crystal; symmetry; case; theory; isomer shift against CaSnO3 or SnO2 (Sn) [mm/s]; quadrupole splitting (Sn) [mm/s]; field gradient Vzz (Sn) [×10²¹ V/m²]; field gradient's asymmetry (Sn)
rhombohedral Na3Tl3SnO8; R-3m; Mössbauer hyperfine parameters of 119Sn; DFT (r2SCAN); 0.32; -0.33; 4.04; 0.00